Simulation summary

- LiBiO2(OH)2 (P2_1/c): r2SCAN+D4 volume of the conventional unit cell 149.3 Å³, number of atoms in the cell 16
- YScAl2N4 (R-3m): LDA volume of the conventional unit cell (hexagonal axes, 24 atoms) 245.5 Å³
- Ga4S3Te3 (Immm): r2SCAN volume of the conventional unit cell (20 atoms) 446.0 Å³
- Mg3Pt2Ga4 (C2/m): BEEF-vdW volume of the conventional unit cell 315.0 Å³, number of atoms in the cell 18
- schafarzikite-type CoSb2O4: PBE+U volume of the conventional unit cell 448.6 Å³, number of formula units Z 4
- Ge2PtS2Te2 (C2/m): r2SCAN+D3(BJ) volume of the conventional unit cell 330.0 Å³, number of formula units Z 2
- delafossite CuRhO2 (R-3m): r2SCAN volume of the conventional unit cell (hexagonal axes, Z = 3) 140.4 Å³, volume per atom 11.70 Å³
- BiTeI6 (R3): rev-vdW-DF2 volume of the conventional unit cell (hexagonal axes, 24 atoms) 997.9 Å³
- BaTi4O9 (BT4) (Pmmn): B3LYP volume of the conventional unit cell (Z = 2) 355.6 Å³
- In2S (diindium sulfide) (P6_3/mmc): PBEsol volume of the conventional unit cell 147.8 Å³, number of atoms in the cell 6
- W2CuPt (P4/mmm): r2SCAN volume of the conventional unit cell (4 atoms) 58.31 Å³, volume per atom 14.58 Å³
- ZrSnO4 (P2_1/c): r2SCAN volume of the conventional unit cell (12 atoms) 150.0 Å³